Crystal  Symmetry  Theory  Wavelength (dip in reflectance) [nm]  Reflectance (dip in reflectance) [%]
Sr3Pd2Si4  C2/m  r2SCAN meta-GGA  430  34
PdSeTe2Y4  P2/m  r2SCAN+rVV10  540  24
GeTe5Y5  C2/m  r2SCAN+rVV10  610  28
CuRhScZn  F-43m  r2SCAN meta-GGA  510  40
Ni2SnTa  P6_3/mmc  r2SCAN meta-GGA  660  46
IrRu2Y3  P4/mmm  r2SCAN meta-GGA  410  36
BaCdGe  P63/mmc  r2SCAN meta-GGA  480  37
GaMnRu2  P4/mmm  r2SCAN meta-GGA  510  49
Ba5BiGa5  P-6m2  r2SCAN meta-GGA  520  46
Ga3Rh2RuSc3  P-62m  r2SCAN meta-GGA  670  43
LaPtP  P63/mmc  r2SCAN meta-GGA  510  34
CuIn4IrSc2  Amm2  r2SCAN meta-GGA  480  48